Computed values

Ga2CsGe3SiTe2 (No. 38) by DFT-r2SCAN → density ρ 5.04 g/cm3, atomisation energy per atom 3.36 eV atom⁻¹, density of states at the Fermi energy 0.186 per eV per atom
CdTeMoO6 (No. 113), sheet, 1-layer slab by rev-vdW-DF2 → cleavage energy 0.45 J/m²
LaTh2 (P-3m1) by linear response in PBEsol → electron-phonon coupling constant 1.02
InAg2Sr2H4 (No. 71) by DFT-r2SCAN → maximum local magnetic moment 0.05 μB, spontaneous magnetization 0.03 T, absolute DOS spin polarization at EF 17 %
Bi7O6S2F5 (No. 8) by r2SCAN+rVV10 → magnetic moment 0.00 μB per atom
Pd9P (No. 8), (001) slab, a different cut by DFT-r2SCAN → surface energy σ 1.41 J/m²
Ti2RuIr (Fm-3m) by DFT (LDA) → spin-fluctuation repulsion parameter μₛ 0.20
MnCr (No. 227) by DFT-r2SCAN → maximum local magnetic moment 3.64 μB, spontaneous magnetization 0.00 T, absolute DOS spin polarization at EF 0.0 %
Pb3CaSe4 (No. 221) by DFT-PBEsol → atomic volume 27.8 Å³ per atom
KBBF (KBe2BO3F2) (R32), -2.25% biaxial strain in the (0001) plane, other dimensions held by DFT-PBE → orientationally averaged effective hole mass (harmonic average) 2.021 mₑ, strain energy per atom 11.97 meV per atom, half-trace of the in-plane stress tensor (compression negative) -6.682 GPa
Tc7MoZr2Sc2 (No. 156) by DFT-r2SCAN → heat of formation -0.32 eV atom⁻¹
Fe2Ca2N3 (No. 12) by DFT-r2SCAN → density ρ 4.20 g/cm3, energy relative to competing phases 4 meV per atom, atomisation energy per atom 4.71 eV atom⁻¹
PdY2H2 (No. 139) by DFT-r2SCAN → density ρ 6.10 g/cm3, atomisation energy per atom 4.21 eV atom⁻¹, density of states at the Fermi energy 0.395 per eV per atom
Ru2SrO6 (No. 162) by DFT-r2SCAN → density ρ 5.17 g/cm3, atomisation energy per atom 5.16 eV atom⁻¹
C4H2S4 (P1) by rev-vdW-DF2 → density ρ 1.92 g/cm3, energy relative to competing phases 260 meV per atom
TiO(SO4) (titanium oxysulfate) (No. 36) by r2SCAN+D4 → lowest zone-center optical phonon frequency 88 1/cm, highest Γ-point phonon frequency without LO–TO splitting 1215 1/cm